Calculations on GaAuCu14 (Amm2) with r2SCAN yield a theoretical band-gap energy of 0.00 eV.